Simulation summary

At the DFT-r2SCAN level, Y5Pt2Au (I4/mcm) shows a mean Bader charge (Y) of 1.50 e, a mean Bader charge (Pt) of -2.42 e and a mean Bader charge (Au) of -2.55 e.
According to DFT-r2SCAN, Li₄GeSiO₆ (#5) has a mean Bader charge (Li) of 0.90 e, a mean Bader charge (Ge) of 2.51 e, a mean Bader charge (Si) of 3.31 e and a mean Bader charge (O) of -1.57 e.
At the DFT-r2SCAN level, Ca4N2S (Cmcm) shows a mean Bader charge (Ca) of 1.41 e, a mean Bader charge (N) of -2.04 e and a mean Bader charge (S) of -1.56 e.
According to DFT-r2SCAN, LuPt (#62) has a mean Bader charge (Lu) of 1.70 e and a mean Bader charge (Pt) of -1.70 e.